DFT results

| crystal | symmetry | system | theory | result |
|---|---|---|---|---|
| BaRhIn3Sn | Pmma | - | r2SCAN | interband contribution to ε2 at 3 eV 13; interband contribution to ε2 at 5 eV 6.9 |
| GaCr3HfSe8 | R3m | temperature: 300 K | r2SCAN | lattice thermal conductivity κL in the a direction 6.4 W/mK; b-axis lattice thermal conductivity 6.4 W/mK; c-axis lattice thermal conductivity 6.6 W/mK |